The V(Se) defect in InAg₂BSe₄ [I4̄] (at the chemical potential limit most favorable to the defect) was studied in r2SCAN with HSE06 band edges (remark: further charges may be stable), where its defect formation energy at the valence band maximum (q = +2) equals 0.89 eV and its defect formation energy at the valence band maximum (q = 0) equals 1.59 eV.
Within r2SCAN with HSE06 band edges, interstitial H in WN2 [Fd-3m] (in the growth that favours it most) is found to have a defect formation energy at the valence band maximum (q = +1) of -0.89 eV and a defect formation energy at the valence band maximum (q = 0) of 0.49 eV.
Within r2SCAN with HSE06 band edges, the F(Te) defect in In₂Cu₂TeS₃ [C2] (at the chemical potential limit most favorable to the defect) (remark: further charges may be stable) is found to have a defect formation energy at the valence band maximum (q = +1) of 0.28 eV and a defect formation energy at the valence band maximum (q = -1) of 2.25 eV.
F on O's site in Ca2VO4Cl [Pbcm] (site 8e at 0.21 0.57 0.03, in the growth that favours it most) was studied in r2SCAN with HSE06 band edges (remark: further charges may be stable), where its defect formation energy at the valence band maximum (q = +1) equals -1.92 eV and its defect formation energy at the valence band maximum (q = 0) equals 1.19 eV.